DFT results

Task: estimate the PET-OMAD-S (machine-learned potential) result for BeO (P63/m).
Answer: cell volume 97.78 Å³, number of formula units Z 6 and volume per atom 8.149 Å³

Q: What does r²SCAN give for Ba₃CuTi₂O₈ (No. 12)?
A: The cell volume (Z = 2) is 432.9 Å³.

Task: estimate the EAM (force field) result for Fe₃Co₂Pt₄ (No. 12).
Answer: cell volume (Z = 2) 226.4 Å³ and volume per atom 12.58 Å³

Q: What does GGA-PBEsol give for Ag₂AlBS₄ (No. 82)?
A: The cell volume is 290.1 Å³ and the number of formula units Z is 2.

Task: estimate the DFT-LDA result for ordered YTe₀.₅Se₀.₅ (No. 99).
Answer: cell volume 100.4 Å³ and number of atoms in the cell 4

Q: What does r2SCAN+SOC give for RuRh₂Pd (No. 166)?
A: The cell volume (hexagonal axes) is 167.5 Å³, the number of formula units Z is 3 and the volume per atom is 13.96 Å³.

Task: estimate the MACE-MPA-0 (machine-learned potential) result for MgRuO₄ (No. 13).
Answer: cell volume 134.0 Å³ and number of atoms in the cell 12

Q: What does r2SCAN+D3(BJ) give for ordered In₀.₅Ga₀.₅Br₃ (No. 5)?
A: The cell volume (16 atoms) is 473.3 Å³.

Task: estimate the HSE result for Zr₂Nb₂CoIrSi₄ (No. 21) (remark: doubtful).
Answer: cell volume (Z = 2) 326.4 Å³

Q: What does GGA-PBEsol give for TiGaSi (Cmcm)?
A: The cell volume (12 atoms) is 176.2 Å³ and the volume per atom is 14.68 Å³.

Task: estimate the PET-OMat-S (machine-learned potential) result for tin (No. 12).
Answer: cell volume (12 atoms) 477.2 Å³ and volume per atom 39.77 Å³

Q: What does PET-OMat-S (machine-learned potential) give for Y₂Sc₂InN₅ (No. 12)?
A: The cell volume is 262.6 Å³ and the number of formula units Z is 2.